DFT results

r²SCAN run on triclinic Sm₂Cu(SO₄)₂(TeO₃)₂ (#2) finished: electron effective mass for density of states calculations = 19 m_e, conduction-band effective DOS at 300 K = 2.1e+21 per cm³, gap to the next-higher conduction band in the same spin channel = 2.08 eV, density of states effective mass of holes = 17 m_e, effective density of states for holes at T = 300 K = 1.8e+21 per cm³, splitting between the top valence band and the next same-spin band = 0.24 eV
r2SCAN + spin-orbit coupling run on hexagonal Sc₂MnRu₃ (#194) finished: Sc orbital magnetic moment (spin quantization axis along a) = 0.001 Bohr magnetons
HSE run on SrCa3Cu4 (P3m1), (11-20) surface, 6.2 Å film finished: workfunction = 3.2 eV
PET-OMat-S (machine-learned potential) run on monoclinic ordered Sr₀.₂₅Ca₀.₇₅Se₂ (#3) finished: bulk modulus K = 35 GPa
r2SCAN with HSE06 band edges run on hexagonal ScAlCO (#186), V_Al center (remark: further charges may be stable) finished: 0–0 transition energy for hole capture starting from charge state +2 = 1.11 eV, relaxation energy E_rel (hole capture, initial charge +2) = 0.57 eV, emission peak energy for radiative hole capture in charge state +2 = 0.54 eV, spectral width of the emission at T = 300 K (h⁺ capture, initial q = +2) = 0.51 eV
r²SCAN run on orthorhombic Y₂Ag₃Zn (#69) finished: worst-axis ρ_0λ = 16.0 ×10⁻¹⁶ Ω m²
HSE run on Au2MnGeS4 (I-4) finished: electron band mass = 0.18 m_e
r²SCAN run on hexagonal CaPt₃B (#187) finished: bulk modulus K = 180 GPa